Calculated properties

* Pd5PtGe3 (Amm2): r²SCAN unit cell volume (18 atoms) 273.4 Å³
* Ba3Ti2SnO9 (Cmmm): PBE+U unit cell volume 414.6 Å³, number of formula units Z 2
* LiLa2RuAs (R3m): r²SCAN unit cell volume (hexagonal axes) 360.6 Å³, number of formula units Z 3
* Si3GeC6 (Cm): GFN1-xTB (tight binding) unit cell volume 207.6 Å³, number of formula units Z 2
* Ga4PbSi (R3m): GGA-PBEsol unit cell volume (hexagonal axes) 373.8 Å³, number of atoms in the cell 18, volume per atom 20.77 Å³
* SiSn (P63mc): GFN1-xTB (tight binding) unit cell volume 109.9 Å³, number of formula units Z 2, volume per atom 27.48 Å³
* KNi2S2 (I4/mmm): GGA-PBE unit cell volume (Z = 2) 184.8 Å³, volume per atom 18.48 Å³
* Pb3SnSe4 (C2/m): BEEF-vdW unit cell volume 486.5 Å³, number of atoms in the cell 16